formula; symmetry; system; method; remark; result
Sr2VN3; C2/c; electrons; r2SCAN + spin-orbit coupling; -; "Seebeck coefficient at 900 K (doping 1e+18 per cm³) -676 μV/K; Seebeck coefficient at 900 K (doping 1e+19 per cm³) -478 μV/K; Seebeck coefficient at 900 K (doping 1e+20 per cm³) -283 μV/K; Seebeck coefficient at 900 K (doping 1e+21 per cm³) -110 μV/K"
LiTa3O8; C2/c; holes; HSE06 + spin-orbit coupling; -; "Seebeck coefficient at 900 K (doping 1e+18 per cm³) 790 μV/K; Seebeck coefficient at 900 K (doping 1e+19 per cm³) 592 μV/K; Seebeck coefficient at 900 K (doping 1e+20 per cm³) 394 μV/K; Seebeck coefficient at 900 K (doping 1e+21 per cm³) 205 μV/K"
C3H4KN7O; #4; free holes; r2SCAN + spin-orbit coupling; The holes are so heavy that they may hop rather than move in bands, which the calculation assumes; "Seebeck coefficient at 900 K (doping 1e+18 per cm³) 798 μV/K; Seebeck coefficient at 900 K (doping 1e+19 per cm³) 600 μV/K; Seebeck coefficient at 900 K (doping 1e+20 per cm³) 401 μV/K; Seebeck coefficient at 900 K (doping 1e+21 per cm³) 200 μV/K"
NaNbSe2; P63/mmc; holes; r2SCAN + spin-orbit coupling; The undoped crystal's own electrons and holes change the coefficient by 10 μV/K or more up to 10¹⁸ per cm³ at 600 K and up to 10¹⁹ at 900 K, and the second set's often at heavier doping and lower temperature too. Those values hang on the gap, and on giving electrons and holes the same relaxation time. r2SCAN usually makes a gap too narrow. HSE06 gives these bands a gap of 0.97 eV; "Seebeck coefficient at 900 K (doping 1e+19 per cm³) 356 μV/K; Seebeck coefficient at 900 K (doping 1e+20 per cm³) 260 μV/K; Seebeck coefficient at 900 K (doping 1e+21 per cm³) 125 μV/K"
samarium telluride SmTe2; #129; n-type carriers; r2SCAN + spin-orbit coupling; The undoped crystal's own electrons and holes change the coefficient by 10 μV/K or more up to 10²⁰ per cm³ at 300 K, up to 10²¹ at 600 K and up to 10²¹ at 900 K, and the second set's often at heavier doping and lower temperature too. Those values, of which some even have their sign reversed, hang on the overlap, and on giving electrons and holes the same relaxation time. r2SCAN can close a real gap; "Seebeck coefficient at 900 K (doping 1e+18 per cm³) 2 μV/K; Seebeck coefficient at 900 K (doping 1e+19 per cm³) 2 μV/K; Seebeck coefficient at 900 K (doping 1e+20 per cm³) 2 μV/K; Seebeck coefficient at 900 K (doping 1e+21 per cm³) 1 μV/K"
Pt-Cu-Al compound Pt2CuAl; #123; free holes; r2SCAN + spin-orbit coupling; The undoped crystal's own electrons and holes change the coefficient by 10 μV/K or more up to 10²¹ per cm³ at 300 K, up to 10²¹ at 600 K and up to 10²¹ at 900 K, and the second set's often at heavier doping and lower temperature too. Those values hang on the overlap, and on giving electrons and holes the same relaxation time; "Seebeck coefficient at 900 K (doping 1e+18 per cm³) 13 μV/K; Seebeck coefficient at 900 K (doping 1e+19 per cm³) 13 μV/K; Seebeck coefficient at 900 K (doping 1e+20 per cm³) 13 μV/K; Seebeck coefficient at 900 K (doping 1e+21 per cm³) 13 μV/K"
strontium zinc oxide SrZnO2; #152; free holes; HSE06 + spin-orbit coupling; -; "Seebeck coefficient at 900 K (doping 1e+18 per cm³) 875 μV/K; Seebeck coefficient at 900 K (doping 1e+19 per cm³) 677 μV/K; Seebeck coefficient at 900 K (doping 1e+20 per cm³) 479 μV/K; Seebeck coefficient at 900 K (doping 1e+21 per cm³) 281 μV/K"
silver tin vanadium oxide AgSnVO5; #15; n-type carriers; HSE06 + spin-orbit coupling; -; "Seebeck coefficient at 900 K (doping 1e+18 per cm³) -658 μV/K; Seebeck coefficient at 900 K (doping 1e+19 per cm³) -460 μV/K; Seebeck coefficient at 900 K (doping 1e+20 per cm³) -266 μV/K; Seebeck coefficient at 900 K (doping 1e+21 per cm³) -96 μV/K"
Zn4(P2S6)3; #12; free holes; r2SCAN + spin-orbit coupling; -; "Seebeck coefficient at 900 K (doping 1e+18 per cm³) 707 μV/K; Seebeck coefficient at 900 K (doping 1e+19 per cm³) 508 μV/K; Seebeck coefficient at 900 K (doping 1e+20 per cm³) 310 μV/K; Seebeck coefficient at 900 K (doping 1e+21 per cm³) 115 μV/K"
Ba3SrSb2O9; #2; free holes; r2SCAN + spin-orbit coupling; The holes are so heavy that they may hop rather than move in bands, which the calculation assumes; "Seebeck coefficient at 900 K (doping 1e+18 per cm³) 832 μV/K; Seebeck coefficient at 900 K (doping 1e+19 per cm³) 633 μV/K; Seebeck coefficient at 900 K (doping 1e+20 per cm³) 435 μV/K; Seebeck coefficient at 900 K (doping 1e+21 per cm³) 239 μV/K"
strontium calcium bismuth oxide Sr2Ca2Bi2O; #139; free holes; HSE06 + spin-orbit coupling; -; "Seebeck coefficient at 900 K (doping 1e+18 per cm³) 469 μV/K; Seebeck coefficient at 900 K (doping 1e+19 per cm³) 342 μV/K; Seebeck coefficient at 900 K (doping 1e+20 per cm³) 163 μV/K"
TcO3F; P21/c; holes; r2SCAN + spin-orbit coupling; The holes are so heavy that they may hop rather than move in bands, which the calculation assumes; "Seebeck coefficient at 900 K (doping 1e+18 per cm³) 866 μV/K; Seebeck coefficient at 900 K (doping 1e+19 per cm³) 668 μV/K; Seebeck coefficient at 900 K (doping 1e+20 per cm³) 470 μV/K; Seebeck coefficient at 900 K (doping 1e+21 per cm³) 272 μV/K"